When NbCoPb [F-43m] is calculated with HSE06, the unit-cell volume (12 atoms) is 213.6 Å³.
We ran HISS on Ba4Pd3PtTe4 [C2] and found that its unit-cell volume (24 atoms) is 703.3 Å³.
We ran LDA on CdI3 [C2] (remark: doubtful: it relaxed to a cell whose proportions differ from the given one's by over 8%) and found that its unit-cell volume (Z = 4) is 620.6 Å³.
We ran r2SCAN on Zr2TiO3 [P-62m] and found that its unit-cell volume is 73.02 Å³ and its number of atoms in the cell is 6.